{"formula": "Li8SiO6", "sg": "No. 185", "xc": "r2SCAN", "electric field gradient V_zz at Si [×10²¹ V/m²]": 1.44, "Si quadrupolar asymmetry parameter η_Q": 0.00}
{"formula": "TiMoP", "sg": "No. 189", "xc": "r2SCAN", "electric field gradient V_zz at Ti [×10²¹ V/m²]": -3.29, "Ti quadrupolar asymmetry parameter η_Q": 0.94, "magnitude of the Ti quadrupole coupling constant [MHz]": 19.6, "highest Ti NQR frequency [MHz]": 3.81, "electric field gradient V_zz at Mo [×10²¹ V/m²]": 3.82, "Mo quadrupolar asymmetry parameter η_Q": 0.19}
{"formula": "MgZr2Ni", "sg": "No. 99", "xc": "r2SCAN", "electric field gradient V_zz at Mg [×10²¹ V/m²]": -0.31, "Mg quadrupolar asymmetry parameter η_Q": 0.00, "magnitude of the Mg quadrupole coupling constant [MHz]": 1.51, "highest Mg NQR frequency [MHz]": 0.452, "electric field gradient V_zz at Ni [×10²¹ V/m²]": -1.32, "Ni quadrupolar asymmetry parameter η_Q": 0.00}
{"formula": "CaAgSeF", "sg": "No. 129", "xc": "r2SCAN", "electric field gradient V_zz at Ag [×10²¹ V/m²]": -2.01, "Ag quadrupolar asymmetry parameter η_Q": 0.00, "electric field gradient V_zz at Ca [×10²¹ V/m²]": 1.54, "Ca quadrupolar asymmetry parameter η_Q": 0.00, "magnitude of the Ca quadrupole coupling constant [MHz]": 1.52, "highest Ca NQR frequency [MHz]": 0.326}
{"formula": "TiNb2Bi", "sg": "No. 63", "xc": "r2SCAN", "electric field gradient V_zz at Ti [×10²¹ V/m²]": 1.12, "Ti quadrupolar asymmetry parameter η_Q": 0.54, "magnitude of the Ti quadrupole coupling constant [MHz]": 6.69, "highest Ti NQR frequency [MHz]": 1.39, "electric field gradient V_zz at Bi [×10²¹ V/m²]": 7.78, "Bi quadrupolar asymmetry parameter η_Q": 0.82}
{"formula": "CsLiCeCl5", "sg": "No. 15", "xc": "r2SCAN+U", "electric field gradient V_zz at Cs [×10²¹ V/m²]": 7.91, "Cs quadrupolar asymmetry parameter η_Q": 0.07, "magnitude of the Cs quadrupole coupling constant [MHz]": 0.656, "highest Cs NQR frequency [MHz]": 0.141, "electric field gradient V_zz at Li [×10²¹ V/m²]": -0.022, "Li quadrupolar asymmetry parameter η_Q": 0.91}
{"formula": "LiSrAgGeS4", "sg": "I-4", "xc": "r2SCAN", "electric field gradient V_zz at Li [×10²¹ V/m²]": 0.173, "Li quadrupolar asymmetry parameter η_Q": 0.00, "magnitude of the Li quadrupole coupling constant [MHz]": 0.168, "highest Li NQR frequency [MHz]": 0.084, "electric field gradient V_zz at Ag [×10²¹ V/m²]": 13.7, "Ag quadrupolar asymmetry parameter η_Q": 0.00}
{"formula": "BaNb2F11", "sg": "No. 72", "xc": "r2SCAN", "electric field gradient V_zz at Ba [×10²¹ V/m²]": 4.45, "Ba quadrupolar asymmetry parameter η_Q": 0.97, "magnitude of the Ba quadrupole coupling constant [MHz]": 25.4, "highest Ba NQR frequency [MHz]": 14.5, "electric field gradient V_zz at Nb [×10²¹ V/m²]": -9.93, "Nb quadrupolar asymmetry parameter η_Q": 0.88}
{"formula": "LaTc2C2", "sg": "No. 70", "xc": "r2SCAN", "electric field gradient V_zz at La [×10²¹ V/m²]": -3.63, "La quadrupolar asymmetry parameter η_Q": 0.27, "magnitude of the La quadrupole coupling constant [MHz]": 18.1, "highest La NQR frequency [MHz]": 3.84, "electric field gradient V_zz at Tc [×10²¹ V/m²]": 10.4, "Tc quadrupolar asymmetry parameter η_Q": 0.42}
{"formula": "La3Pd4Ga4", "sg": "No. 71", "xc": "r2SCAN", "electric field gradient V_zz at Ga [×10²¹ V/m²]": 5.34, "Ga quadrupolar asymmetry parameter η_Q": 0.69, "magnitude of the Ga quadrupole coupling constant [MHz]": 22.1, "highest Ga NQR frequency [MHz]": 11.9}
{"formula": "BaPd2In4", "sg": "No. 62", "xc": "r2SCAN", "electric field gradient V_zz at Ba [×10²¹ V/m²]": 3.12, "Ba quadrupolar asymmetry parameter η_Q": 0.13, "magnitude of the Ba quadrupole coupling constant [MHz]": 17.8, "highest Ba NQR frequency [MHz]": 8.92}
{"formula": "TiTa14W", "sg": "Cmmm", "xc": "r2SCAN", "electric field gradient V_zz at Ti [×10²¹ V/m²]": -0.44, "Ti quadrupolar asymmetry parameter η_Q": 0.05, "magnitude of the Ti quadrupole coupling constant [MHz]": 2.61, "highest Ti NQR frequency [MHz]": 0.558}
{"formula": "Y3In", "sg": "No. 221", "xc": "r2SCAN", "electric field gradient V_zz at Y [×10²¹ V/m²]": 0.69, "Y quadrupolar asymmetry parameter η_Q": 0.00, "electric field gradient V_zz at In [×10²¹ V/m²]": 0.00}
{"formula": "BaAgSe2", "sg": "No. 123", "xc": "r2SCAN+rVV10", "electric field gradient V_zz at Ag [×10²¹ V/m²]": 6.84, "Ag quadrupolar asymmetry parameter η_Q": 0.00, "electric field gradient V_zz at Ba [×10²¹ V/m²]": -3.29, "Ba quadrupolar asymmetry parameter η_Q": 0.00, "magnitude of the Ba quadrupole coupling constant [MHz]": 18.8, "highest Ba NQR frequency [MHz]": 9.39}
{"formula": "AgMg2AlSe4", "sg": "No. 121", "xc": "r2SCAN+rVV10", "electric field gradient V_zz at Al [×10²¹ V/m²]": -0.21, "Al quadrupolar asymmetry parameter η_Q": 0.00, "magnitude of the Al quadrupole coupling constant [MHz]": 0.740, "highest Al NQR frequency [MHz]": 0.222, "electric field gradient V_zz at Se [×10²¹ V/m²]": 9.95, "Se quadrupolar asymmetry parameter η_Q": 0.08}
{"formula": "Hf2PdZnGe2", "sg": "No. 26", "xc": "r2SCAN", "electric field gradient V_zz at Pd [×10²¹ V/m²]": -2.13, "Pd quadrupolar asymmetry parameter η_Q": 0.84, "magnitude of the Pd quadrupole coupling constant [MHz]": 34.0, "highest Pd NQR frequency [MHz]": 9.21, "electric field gradient V_zz at Zn [×10²¹ V/m²]": 1.22, "Zn quadrupolar asymmetry parameter η_Q": 0.80}
{"formula": "V3AsO9", "sg": "No. 9", "xc": "r2SCAN", "electric field gradient V_zz at As [×10²¹ V/m²]": -24.6, "As quadrupolar asymmetry parameter η_Q": 0.07, "magnitude of the As quadrupole coupling constant [MHz]": 185, "highest As NQR frequency [MHz]": 92.7}
{"formula": "ScNiPtGa", "sg": "P-3m1", "xc": "r2SCAN", "electric field gradient V_zz at Sc [×10²¹ V/m²]": -1.48, "Sc quadrupolar asymmetry parameter η_Q": 0.00, "magnitude of the Sc quadrupole coupling constant [MHz]": 7.87, "highest Sc NQR frequency [MHz]": 1.69, "electric field gradient V_zz at Ni [×10²¹ V/m²]": -3.80, "Ni quadrupolar asymmetry parameter η_Q": 0.00}
{"formula": "ordered Hg0.5Cd0.5Se0.5S0.5", "sg": "No. 160", "xc": "r2SCAN+rVV10", "electric field gradient V_zz at Cd [×10²¹ V/m²]": 1.88, "Cd quadrupolar asymmetry parameter η_Q": 0.00, "electric field gradient V_zz at Se [×10²¹ V/m²]": -2.51, "Se quadrupolar asymmetry parameter η_Q": 0.00, "electric field gradient V_zz at S [×10²¹ V/m²]": 1.54, "S quadrupolar asymmetry parameter η_Q": 0.00}
{"formula": "Pd6AlSe2", "sg": "No. 107", "xc": "r2SCAN", "electric field gradient V_zz at Al [×10²¹ V/m²]": -0.39, "Al quadrupolar asymmetry parameter η_Q": 0.00, "magnitude of the Al quadrupole coupling constant [MHz]": 1.37, "highest Al NQR frequency [MHz]": 0.410}
{"formula": "ordered InSn0.5Ge0.5Br3", "sg": "No. 99", "xc": "r2SCAN+rVV10", "electric field gradient V_zz at Ge [×10²¹ V/m²]": -6.62, "Ge quadrupolar asymmetry parameter η_Q": 0.00, "magnitude of the Ge quadrupole coupling constant [MHz]": 31.4, "highest Ge NQR frequency [MHz]": 5.23}
{"formula": "FeNiRh2", "sg": "No. 139", "xc": "r2SCAN", "electric field gradient V_zz at Fe [×10²¹ V/m²]": -1.94, "Fe quadrupolar asymmetry parameter η_Q": 0.11, "electric field gradient V_zz at Ni [×10²¹ V/m²]": -2.23, "Ni quadrupolar asymmetry parameter η_Q": 0.73, "magnitude of the Ni quadrupole coupling constant [MHz]": 8.72, "highest Ni NQR frequency [MHz]": 4.73}
{"formula": "KAgHg2Cl6", "sg": "C2/c", "xc": "r2SCAN+rVV10", "electric field gradient V_zz at K [×10²¹ V/m²]": 0.63, "K quadrupolar asymmetry parameter η_Q": 0.06, "magnitude of the K quadrupole coupling constant [MHz]": 0.920, "highest K NQR frequency [MHz]": 0.460, "electric field gradient V_zz at Ag [×10²¹ V/m²]": 8.13, "Ag quadrupolar asymmetry parameter η_Q": 0.45}
{"formula": "Ti2CoPt2CuAl2", "sg": "No. 115", "xc": "r2SCAN", "electric field gradient V_zz at Ti [×10²¹ V/m²]": 0.68, "Ti quadrupolar asymmetry parameter η_Q": 0.65, "magnitude of the Ti quadrupole coupling constant [MHz]": 4.04, "highest Ti NQR frequency [MHz]": 0.826}